## α-Fe2O3 [R-3c]
r²SCAN+U+rVV10 results
net spin moment: 0.00 μB per atom
experiment: saturation moment per atom 0.002 μB (α (hematite), in a saturating field, along perpendicular to [111], weak ferromagnetic moment of canted antiferromagnet)

## M'-lutetium tantalate, H interstitial (H_{i}), at the allowed chemical potentials that minimize its formation energy
r²SCAN with HSE06 band edges results
formation energy for EF in the middle of the band gap: 0.92 eV

## tetragonal K2Al3 [I4/mmm], at the lattice parameters of K2In3
GW (G0W0@PBE) results
calculated band gap: 0.57 eV

## monoclinic CoV2O6 (cobalt metavanadate) [P21/c]
r²SCAN+U results
bulk modulus B: 121 GPa

## tetragonal Nb2Rh9Ga [P4/mmm]
DFT (r2SCAN) results
mean imaginary dielectric constant ε₂ due to interband transitions at wavelengths of 800 to 2500 nm: 52

## orthorhombic PdGa2Al [Cmcm]
DFT (r2SCAN) results
spectral width of the indefinite-permittivity range: 0.00 eV
mean imaginary dielectric constant ε₂ due to interband transitions at wavelengths of 800 to 2500 nm: 39

## orthorhombic BiAsS3 [Pnma]
hybrid DFT (HSE06) results
calculated band gap: 1.41 eV

## orthorhombic CeCu5Sn [Pnma]
DFT (r2SCAN) results
V/N: 15.8 Å3/atom

## monoclinic Li4Ni3Mn3W2O16 [Cm]
r²SCAN+U results
V/N: 10.2 Å3/atom

## rhombohedral Hf2V3Pt [R-3m]
DFT (r2SCAN) results
average Bader charge of Hf: 1.27 e
average Bader charge of V: 0.02 e
average Bader charge of Pt: -2.61 e

## tetragonal Ba4ZnIn2 [I4/mmm]
DFT (r2SCAN) results
magnitude of e²qQ/h at the Zn site: 5.74 MHz
max. NQR freq. (Zn): 1.72 MHz
Vzz(In): -8.73 ×10²¹ V/m²
quadrupole asymmetry parameter for indium: 0.95
magnitude of e²qQ/h at the In site: 163 MHz
max. NQR freq. (In): 25.1 MHz

## tetragonal SrScPd2 [P4/mmm]
DFT (r2SCAN) results
imaginary part of the dielectric constant due to interband transitions at 3 eV: 6.1
imaginary part of the dielectric constant due to interband transitions at 5 eV: 8.9

## triclinic CuAl3Se5 [P1]
DFT (r2SCAN) results
remark: signs depend on the cell's orientation
piezoelectric polarisation per unit strain, e31: -0.03 C/m2
piezoelectric polarisation per unit strain, e32: -0.05 C/m2
piezoelectric polarisation per unit strain, e33: -0.04 C/m2
piezoelectric polarisation per unit strain, e34: -0.01 C/m2
piezoelectric polarisation per unit strain, e35: 0.07 C/m2
piezoelectric polarisation per unit strain, e36: -0.05 C/m2

## wakefieldite (yttrium orthovanadate), (001) biaxial strain, ε = -1.5%
DFT-PBEsol results
E_strain: 4.836 meV atom⁻¹
direction-averaged in-plane stress σip (positive for tension): -4.058 GPa

## tetragonal V2CrPt9 [P4/mmm]
DFT (r2SCAN) results
net spin moment: 0.46 μB per atom

## monoclinic Fe2P2O7 (ferrous pyrophosphate) [C2/m]
r²SCAN+U results
ΔE_hull: 84 meV atom⁻¹
density: 2.39 g cm⁻³